Computed values

compound & symmetry & functional & result & experiment \\
\hline
RuAlBaO$_{6}$ & P312, #149 & r2SCAN & Weiss temperature θ$_{W}$ -31 K & - \\
FeTiGe$_{2}$ & P4/nmm, #129 & r2SCAN & Weiss temperature θ$_{W}$ 1680 K & - \\
WGdSr$_{2}$O$_{6}$ & C2/m, #12 & r2SCAN+U & Weiss temperature θ$_{W}$ -5.7 K & - \\
SrFe3Cr9O19 & P63/mmc & r2SCAN & Weiss temperature θ$_{W}$ -549 K & - \\
Sc4HfAl2 & R-3m & r2SCAN & Weiss temperature θ$_{W}$ 88 K; magnon bandwidth 327 meV & - \\
CsMnBr3 & P63/mmc & r2SCAN+U+rVV10 & Weiss temperature θ$_{W}$ -105 K & Curie-Weiss temperature -167 K (hexagonal) \\
ZnPtIrV & P4mm, #99 & r2SCAN & Weiss temperature θ$_{W}$ 303 K & - \\
C8H10Mn3N8O10 & P21/c & r2SCAN+rVV10 & Weiss temperature θ$_{W}$ -24 K & - \\
RuRb$_{4}$O$_{5}$ & C2, #5 & r2SCAN & Weiss temperature θ$_{W}$ -13 K & - \\
Mn$_{4}$CrMo & F$\bar{4}$3m, #216 & r2SCAN & Weiss temperature θ$_{W}$ -1580 K & - \\
CrIn$_{3}$Cl$_{6}$ & R$\bar{3}$c, #167 & r2SCAN+U+rVV10 & Weiss temperature θ$_{W}$ 5.5 K & - \\
TiF$_{3}$ (titanium(III) fluoride) & Cmmm, #65 & r2SCAN+U & Weiss temperature θ$_{W}$ -69 K & TiF3 (R-3c): Curie-Weiss temperature -75 K (fit over 150-295 K) \\
MnBiKBr$_{6}$ & P$\bar{3}$1c, #163 & r2SCAN+U+rVV10 & Weiss temperature θ$_{W}$ -2.3 K & - \\
SnGa$_{2}$FeO$_{6}$ & P1, #1 & r2SCAN+U & Weiss temperature θ$_{W}$ 0.64 K & - \\
In$_{2}$La$_{6}$Sb & P$\bar{6}$2m, #189 & r2SCAN & Weiss temperature θ$_{W}$ 629 K & - \\
CoNi$_{2}$Na$_{3}$O$_{6}$ & C2/m, #12 & r2SCAN+U & Weiss temperature θ$_{W}$ 98 K & - \\
MnRb$_{2}$GeS$_{4}$ & Fddd, #70 & r2SCAN+rVV10 & Weiss temperature θ$_{W}$ -47 K & - \\
AlFeSr$_{2}$O$_{6}$ & Fm$\bar{3}$m, #225 & r2SCAN & Weiss temperature θ$_{W}$ -194 K & - \\